Sc₂PdPtSb₂ [P-4m2] / r²SCAN / volume of the unit cell: 127.9 Å³ / number of atoms in the cell: 6
K₂PdAs₂ [Cmcm] / r²SCAN / volume of the unit cell (Z = 4): 536.6 Å³
AlN [Fm-3m] / TM / volume of the unit cell: 65.70 Å³ / number of atoms in the cell: 8
Rb₂HfS₃ [C2/m] / PBE / volume of the unit cell (24 atoms): 844.6 Å³
Ce3Pu2O9 [I-4m2] / r2SCAN+U / volume of the unit cell (Z = 2): 409.6 Å³
Cu₄Hg₂Si₂S₄Te₃Se [P1] / HSE06 / volume of the unit cell: 367.2 Å³ / number of formula units Z: 1
Al₅As₄Sb [Imm2] / PET-OMAD-S (machine-learned potential) / volume of the unit cell: 480.5 Å³ / number of atoms in the cell: 20 / volume per atom: 24.02 Å³
LiYbSn [P6₃/mmc] / r²SCAN / volume of the unit cell: 142.4 Å³ / number of formula units Z: 2